When L21 Co<sub>2</sub>MnTi is calculated with DFT-LDA, the unit cell volume (Z = 4) is 183.1 Å³.
When Ti<sub>4</sub>Ru<sub>3</sub>Al (No. 47) is calculated with GGA-PBEsol, the unit cell volume is 115.6 Å³ and the number of atoms in the cell is 8.
We ran GGA-PBE on CdI2-type titanium dichloride and found that its unit cell volume is 72.87 Å³ and its number of formula units Z is 1.
When InGaO<sub>3</sub> (No. 161) is calculated with PBEsol+D3(BJ), the unit cell volume (hexagonal axes) is 330.5 Å³ and the number of atoms in the cell is 30.
When Pb<sub>6</sub>SiO<sub>8</sub> (No. 159) is calculated with r²SCAN, the unit cell volume is 608.7 Å³, the number of atoms in the cell is 30 and the volume per atom is 20.29 Å³.
When Ti<sub>2</sub>ZnAl (No. 123) is calculated with DFT-LDA, the unit cell volume is 59.23 Å³, the number of atoms in the cell is 4 and the volume per atom is 14.81 Å³.
We ran PET-OMAD-S (machine-learned potential) on YGaAlN<sub>3</sub> (No. 4) and found that its unit cell volume is 152.7 Å³ and its number of formula units Z is 2.
When Co<sub>4</sub>Ni<sub>15</sub>Pd (No. 123) is calculated with r²SCAN, the unit cell volume is 217.2 Å³ and the number of atoms in the cell is 20.
We ran rVV10 on Ge2InGaTe5 (P3m1) and found that its unit cell volume is 267.3 Å³ and its number of formula units Z is 1.
When magnesium hafnate (No. 148) is calculated with PBE0, the unit cell volume (hexagonal axes, Z = 6) is 344.7 Å³.
We ran r²SCAN on Ba<sub>4</sub>HfTiSe<sub>4</sub>S<sub>4</sub> (No. 65) and found that its unit cell volume (28 atoms) is 780.4 Å³.
When LaNbV<sub>2</sub>Se<sub>5</sub> (No. 1) is calculated with r²SCAN+rVV10, the unit cell volume (72 atoms) is 1556 Å³.
When ordered Hg<sub>0.5</sub>Zn<sub>0.5</sub>Te (No. 115) is calculated with r²SCAN+rVV10, the unit cell volume is 125.0 Å³, the number of atoms in the cell is 4 and the volume per atom is 31.24 Å³.
When Sr<sub>2</sub>RuS<sub>4</sub> (No. 139) is calculated with MACE-MPA-0 (machine-learned potential), the unit cell volume (Z = 2) is 331.5 Å³.
When MgLaRhGe<sub>2</sub> (No. 119) is calculated with HSE03, the unit cell volume is 197.1 Å³ and the number of formula units Z is 2.
We ran r²SCAN on B<sub>2</sub>P<sub>2</sub>O<sub>7</sub>F<sub>2</sub> (No. 1) and found that its unit cell volume (Z = 1) is 144.3 Å³.
When SrNi<sub>2</sub>Si (No. 166) is calculated with HSE, the unit cell volume (hexagonal axes) is 218.4 Å³ and the number of atoms in the cell is 12.
When W<sub>3</sub>In (No. 63) is calculated with r²SCAN, the unit cell volume (160 atoms) is 2968 Å³ and the volume per atom is 18.55 Å³.
We ran r²SCAN on Rh5PdGa6 (Immm) and found that its unit cell volume (Z = 2) is 329.0 Å³.
We ran r²SCAN on h-ScN (P63/mmc) and found that its unit cell volume (Z = 2) is 53.56 Å³.
We ran PET-OMAD-S (machine-learned potential) on MgZnO<sub>2</sub> (No. 141) and found that its unit cell volume is 152.7 Å³ and its number of formula units Z is 4.
We ran r²SCAN+D3(BJ) on chlorine (No. 61) and found that its unit cell volume is 437.6 Å³, its number of atoms in the cell is 16 and its volume per atom is 27.35 Å³.
We ran GGA-PBEsol on HgTe (P3221) and found that its unit cell volume is 179.2 Å³ and its number of formula units Z is 3.
When Ti2NiGa3 (Pmm2) is calculated with r²SCAN, the unit cell volume is 87.54 Å³, the number of atoms in the cell is 6 and the volume per atom is 14.59 Å³.
When Ag<sub>2</sub>CuAuGa<sub>8</sub> (No. 139) is calculated with vdW-DF-cx, the unit cell volume is 438.7 Å³ and the number of atoms in the cell is 24.
When Mg<sub>6</sub>Ni<sub>7</sub>Al<sub>16</sub> (No. 225) is calculated with r²SCAN, the unit cell volume is 1710 Å³ and the number of formula units Z is 4.
When SrFe<sub>7</sub>O<sub>12</sub> (No. 204) is calculated with GGA-PBEsol, the unit cell volume is 363.9 Å³ and the number of atoms in the cell is 40.
When Tl2NbO3F (I4mm) is calculated with LAK, the unit cell volume is 246.4 Å³, the number of formula units Z is 2 and the volume per atom is 17.60 Å³.
When Cd<sub>2</sub>HgMgTe<sub>4</sub> (No. 8) is calculated with DFT-LDA, the unit cell volume is 531.7 Å³, the number of formula units Z is 2 and the volume per atom is 33.23 Å³.
When Ba5CaAg4 (C2/m) is calculated with r²SCAN, the unit cell volume is 839.8 Å³ and the number of atoms in the cell is 20.
When La<sub>5</sub>Cu<sub>4</sub>As<sub>4</sub>O<sub>4</sub>Cl<sub>2</sub> (No. 139) is calculated with r²SCAN, the unit cell volume (38 atoms) is 707.9 Å³.
When ScInAlN<sub>3</sub> (No. 107) is calculated with SevenNet-0 (machine-learned potential), the unit cell volume (Z = 2) is 134.5 Å³.